Hf3Sc3CoSb2 [#189] | r2SCAN | volume of the conventional unit cell (9 atoms) 191.4 Å³
silver tantalate (AgTaO3) [#167] | r2SCAN | volume of the conventional unit cell (hexagonal axes) 363.6 Å³ | number of atoms in the cell 30
Zr3InN [#221] | PBEsol | volume of the conventional unit cell (Z = 1) 89.20 Å³ | volume per atom 17.84 Å³
3R-silver indium oxide | HSE06 | volume of the conventional unit cell (hexagonal axes) 178.3 Å³ | number of atoms in the cell 12
CsAuTe [Pmma] | r²SCAN+rVV10 | volume of the conventional unit cell 233.3 Å³ | number of atoms in the cell 6 | volume per atom 38.89 Å³
SrRh2Sn [P63/mmc] | r2SCAN | volume of the conventional unit cell 183.2 Å³ | number of formula units Z 2
BeSnB2O5 [#14] | r2SCAN | volume of the conventional unit cell (36 atoms) 387.4 Å³ | volume per atom 10.76 Å³
CoPd2Ni [#65] | PET-OMat-S (machine-learned potential) | volume of the conventional unit cell (Z = 4) 211.5 Å³
Ni [Fm-3m] | PBE | volume of the conventional unit cell 43.54 Å³ | number of atoms in the cell 4
(AsBr3)2(As4O4Se2) [#5] | r²SCAN+D4 | volume of the conventional unit cell 1072 Å³ | number of formula units Z 2
Ti6InSi [#187] | HSE06 | volume of the conventional unit cell 132.5 Å³ | number of formula units Z 1
Cd2SSe [#156] | SevenNet-0 (machine-learned potential) | volume of the conventional unit cell 112.3 Å³ | number of formula units Z 1 | volume per atom 28.08 Å³